Computed values

- Ru2GaAl (P4/mmm, no. 123): DFT (r2SCAN) elastic constant (C11) 342 GPa, elastic constant (C12) 166 GPa, elastic constant (C13) 169 GPa, elastic constant (C33) 339 GPa, elastic constant (C44) 134 GPa, elastic constant (C66) 134 GPa